{"compound": "monoclinic Rb₃AgPu₂Se₆", "space_group": "C2/m", "method": "r2SCAN+rVV10", "calculated least direct gap [eV]": 0.49, "calculated band gap with spin-orbit coupling [eV]": 0.50}
{"compound": "monoclinic Ca₂Ru₂Ga₂C", "space_group": "C2/m", "method": "r2SCAN", "elastic constant (C46) [GPa]": 4.4}
{"compound": "NbS3", "space_group": "Cmcm", "method": "r2SCAN+rVV10", "remark": "elastically unstable", "elastic constant (C44) [GPa]": 23.0, "elastic constant (C55) [GPa]": 45.7, "elastic constant (C66) [GPa]": -8.5}
{"compound": "monoclinic In₂AlF₆", "space_group": "C2/m", "system": "(010) face, film 10.8 angstroms in thickness", "method": "SG4", "density of states within about 0.2 eV of the Fermi level [states/eV per atom]": 0.058}
{"compound": "rhombohedral In₄TeSeS₂", "space_group": "R3m", "method": "RS-DDH", "calculated band gap [eV]": 0.98}
{"compound": "orthorhombic Cs₂FeMoS₄", "space_group": "Fddd", "method": "r2SCAN+rVV10", "effective density of valence states at 300 K [per cm³]": 6.2e+19, "distance to the next valence band of its spin [eV]": 0.00, "distance to the valence top of the other spin [eV]": 1.50}
{"compound": "In2Si2O7", "space_group": "C2/m", "system": "+1% uniaxial strain along [001]", "method": "SOGGA", "lowest optical phonon at the zone centre (negative if imaginary) [cm⁻¹]": 107.0}
{"compound": "monoclinic Cs₃Nd₂BiSe₆", "space_group": "C2/m", "method": "r2SCAN+rVV10 shifted to the HSE06 gap", "refractive index at long wavelengths": 2.46, "electronic permittivity": 6.04, "refractive index at 589 nm": 2.66, "birefringence at long wavelengths": 0.134, "birefringence at 589 nm": 0.197, "Abbe number": 8.7}
{"compound": "orthorhombic Sr₂AlSbSe₅", "space_group": "Cmc2₁", "method": "r2SCAN+rVV10 shifted to the HSE06 gap", "refractive index at 589 nm (along a)": 3.34, "refractive index at 589 nm (along b)": 3.07, "refractive index at 589 nm (along c)": 3.25}
{"compound": "triclinic Ti₈GeSi₇", "space_group": "P1̄", "system": "silicon vacancy (V_Si) diffusion, path: the easiest", "method": "r2SCAN on a learned potential's paths", "migration barrier [eV]": 1.02}
{"compound": "MgGa2Se3Te", "space_group": "P1", "system": "-0.75% uniaxial strain along [010]", "method": "PBEsol", "lowest optical phonon at the zone centre (negative if imaginary) [cm⁻¹]": 65.87, "mean electronic relative permittivity": 7.519, "long-wavelength refractive index (mean over directions)": 2.742}
{"compound": "Hf6CN", "space_group": "P-31c", "method": "r2SCAN+SOC", "density of states within about 0.4 eV of the Fermi level [states/eV per atom]": 0.662}
{"compound": "orthorhombic ScPt₂Cu", "space_group": "Pmmm", "method": "r2SCAN", "reflectance (450 nm) [%]": 49, "reflectance (550 nm) [%]": 55, "reflectance (633 nm) [%]": 58, "reflectance (650 nm) [%]": 59}
{"compound": "tetragonal Pd₁₂Cu₃Al", "space_group": "P4/mmm", "method": "r2SCAN", "formation energy [eV per atom]": -0.20}
{"compound": "monoclinic CsTl₃U₂Te₆", "space_group": "C2/m", "method": "r2SCAN+rVV10", "magnetic moment [μB per atom]": 0.00}
{"compound": "orthorhombic LiNiPdO₄", "space_group": "Imma", "method": "r2SCAN+U", "energy above hull [meV/atom]": 0.0, "density [g/cm³]": 5.46}
{"compound": "HgAlF5", "space_group": "Immm", "method": "r2SCAN", "field gradient Vzz (Al) [×10²¹ V/m²]": 1.46, "field gradient's asymmetry (Al)": 0.67, "quadrupole coupling size (Al) [MHz]": 5.17, "highest NQR line (Al) [MHz]": 1.44}
{"compound": "tetragonal MnGa₂Se₄", "space_group": "I4̄", "method": "r2SCAN", "mean phonon frequency (Mn) [cm-1]": 161, "mean phonon frequency (Ga) [cm-1]": 175, "mean phonon frequency (Se) [cm-1]": 148}
{"compound": "orthorhombic Ni₅IrZn₆", "space_group": "Cmmm", "method": "r2SCAN", "reflectance (450 nm) [%]": 49, "reflectance (550 nm) [%]": 58, "reflectance (633 nm) [%]": 60, "reflectance (650 nm) [%]": 60}
{"compound": "monoclinic RbKPdBrCl₃", "space_group": "Pm", "method": "r2SCAN", "remark": "doubtful", "hole mass (harmonic mean over directions) [m_e]": 3.730}
{"compound": "trigonal Y₂Au₇Al₁₂", "space_group": "P3̄", "method": "r2SCAN", "mean Bader charge (Y) [e]": 1.79, "mean Bader charge (Au) [e]": -3.43, "mean Bader charge (Al) [e]": 1.70}
{"compound": "triclinic KLi₃TiO₄", "space_group": "P1̄", "method": "r2SCAN", "electron density of states mass [m_e]": 17, "effective density of conduction states at 300 K [per cm³]": 1.7e+21, "distance to the next conduction band [eV]": 0.00, "hole mass [m_e]": 5.9, "hole density of states mass [m_e]": 6.6, "effective density of valence states at 300 K [per cm³]": 4.2e+20}
{"compound": "Pnma IrGe(011) on P21/c Ba3As14(011)", "method": "r2SCAN+rVV10 with HSE06 band edges", "remark": "this method failed a lab check: a barrier's change between two metals on one substrate", "electron barrier [eV]": 0.89, "hole barrier [eV]": 0.86}
{"compound": "Al2AsSb", "space_group": "P3m1", "system": "-2.4% biaxial strain in the (10-10) plane", "method": "PBEsol", "remark": "doubtful", "lattice thermal conductivity along the c axis at 300 K [W/(m K)]": 15.38}